First-principles data

| crystal | symmetry | theory | reflectivity (450 nm) [%] | reflectivity (550 nm) [%] | reflectivity (633 nm) [%] | reflectivity (650 nm) [%] |
|---|---|---|---|---|---|---|
| orthorhombic CaCu₂In₃ | Cmcm, #63 | r²SCAN | 68 | 68 | 66 | 66 |
| cubic Th(BH₄)₃ | Fm3̄c, #226 | r²SCAN | 3 | 0.0 | 27 | 52 |
| orthorhombic Pd₅Bi₂ | Cccm, #66 | r²SCAN | 58 | 62 | 63 | 63 |
| tetragonal PaPuSe₄ | P4/mmm, #123 | r²SCAN+rVV10 | 31 | 38 | 41 | 41 |